First-principles data

Formula & Symmetry & Theory & Result \\
\hline
Ir5 Mg1 W4 & P4/mmm & r2SCAN meta-GGA & field gradient Vzz (Mg) 0.09 ×10²¹ V/m²; field gradient's asymmetry (Mg) 0.00; quadrupole coupling size (Mg) 0.417 MHz; highest NQR line (Mg) 0.125 MHz \\
Cu6 Eu2 P5 & I4/mmm & r2SCAN meta-GGA & field gradient Vzz (Eu) 0.48 ×10²¹ V/m²; field gradient's asymmetry (Eu) 0.00; quadrupole coupling size (Eu) 10.4 MHz; highest NQR line (Eu) 3.13 MHz \\
Bi1 In14 Mg1 & Amm2 & r2SCAN meta-GGA & field gradient Vzz (Mg) 0.28 ×10²¹ V/m²; field gradient's asymmetry (Mg) 0.68; quadrupole coupling size (Mg) 1.34 MHz; highest NQR line (Mg) 0.375 MHz; field gradient Vzz (Bi) -27.7 ×10²¹ V/m²; field gradient's asymmetry (Bi) 0.00 \\
Fe1 Pt4 W1 & P4/mmm & r2SCAN meta-GGA & field gradient Vzz (Fe) 1.87 ×10²¹ V/m²; field gradient's asymmetry (Fe) 0.00 \\
B1 Co1 Hf1 Ru2 & P4/mmm & r2SCAN meta-GGA & field gradient Vzz (B) 0.07 ×10²¹ V/m²; field gradient's asymmetry (B) 0.00; quadrupole coupling size (B) 0.072 MHz; highest NQR line (B) 0.036 MHz \\
Ag1 Al4 Pd1 Sr2 & Amm2 & r2SCAN meta-GGA & field gradient Vzz (Pd) 6.55 ×10²¹ V/m²; field gradient's asymmetry (Pd) 0.64; quadrupole coupling size (Pd) 105 MHz; highest NQR line (Pd) 29.4 MHz; field gradient Vzz (Ag) 6.86 ×10²¹ V/m²; field gradient's asymmetry (Ag) 0.31 \\
O2 Pb2 Ra1 Te1 & P21/m & r²SCAN+rVV10 & field gradient Vzz (Te) -17.8 ×10²¹ V/m²; field gradient's asymmetry (Te) 0.35 \\
Al3 Au1 Sn2 Y3 & P-62m & r2SCAN meta-GGA & field gradient Vzz (Y) -0.84 ×10²¹ V/m²; field gradient Vzz (Al) 0.98 ×10²¹ V/m²; field gradient's asymmetry (Al) 0.54; quadrupole coupling size (Al) 3.47 MHz; highest NQR line (Al) 0.990 MHz \\
Al4 Ca1 Pd2 Sr1 & Amm2 & r2SCAN meta-GGA & field gradient Vzz (Sr) -5.82 ×10²¹ V/m²; field gradient's asymmetry (Sr) 0.97; quadrupole coupling size (Sr) 42.9 MHz; highest NQR line (Sr) 6.58 MHz; field gradient Vzz (Ca) -2.95 ×10²¹ V/m²; field gradient's asymmetry (Ca) 0.84 \\
Au2 Cu1 In1 & I-4m2 & r2SCAN meta-GGA & field gradient Vzz (Cu) 1.06 ×10²¹ V/m²; field gradient's asymmetry (Cu) 0.00; quadrupole coupling size (Cu) 5.64 MHz; highest NQR line (Cu) 2.82 MHz; field gradient Vzz (In) 1.03 ×10²¹ V/m²; field gradient's asymmetry (In) 0.00 \\
La3 Ru2 Sn3 & C2/m & r2SCAN meta-GGA & field gradient Vzz (Ru) 17.0 ×10²¹ V/m²; field gradient's asymmetry (Ru) 0.42; quadrupole coupling size (Ru) 189 MHz; highest NQR line (Ru) 54.8 MHz \\
Br4 In1 Na1 Tl2 & P2/m & r²SCAN+rVV10 & field gradient Vzz (Na) 0.115 ×10²¹ V/m²; field gradient's asymmetry (Na) 0.16; quadrupole coupling size (Na) 0.288 MHz; highest NQR line (Na) 0.145 MHz; field gradient Vzz (In) -1.21 ×10²¹ V/m²; field gradient's asymmetry (In) 0.61 \\